We ran r2SCAN on TaTcO4 in P-1, triclinic (remark: the magnetic order is undecided) and found that its net magnetic moment μ is 0.17 μ_B/atom.

When Na2BeF4 in R-3, rhombohedral is calculated with r2SCAN+rVV10, the enthalpy of formation is -3.24 eV/atom.

We ran PBEsol on LaNiBN in P4/nmm, tetragonal and found that its enthalpy of formation is -1.02 eV/atom.

When NiZrSe2 in P3m1, trigonal is calculated with r2SCAN+rVV10, the net magnetic moment μ is 0.00 μ_B/atom.